DFT results

Measurements on Ag (Fm-3m) find a density of 10.53 g/cm³ (polycrystal, rod). Measurements on Ag (fcc, Fm-3m) find a cohesive energy of 284.6 kJ/mol, or 2.95 eV per atom. r2SCAN predicts that 4H-Ag has a density of 10.35 g cm⁻³, a ΔE vs. competing phases of 3 meV per atom, an atomisation energy per atom of 2.87 eV/atom and a DOS(E$_F$) of 0.26 per eV per atom.
r2SCAN+rVV10 with HSE06 band edges gives Fm-3m NaF(100) on P4/nmm NdOCl(001) (remark: 4f levels left out) an E$_v$(NaF) - E$_v$(NdOCl) of -0.35 eV and an E$_c$(NaF) - E$_c$(NdOCl) of 2.55 eV.